Simulation summary

Na$_{2}$PbHgCl$_{6}$ (R3), +1.5% uniaxial strain parallel to [1$\bar{1}$00] | r²SCAN | cell volume per atom 27.0 Å3/atom
Nd$_{4}$MgIr (F$\bar{4}$3m) | r²SCAN | electric field gradient V$_{zz}$ at Mg -0.01 ×10²¹ V/m²
HgPb$_{3}$Se$_{3}$Te (R3m) | LDA | heat of formation -0.29 eV atom⁻¹
Y$_{2}$Sc$_{2}$Sn$_{2}$C (I4/mmm) | r²SCAN | heat of formation -0.97 eV atom⁻¹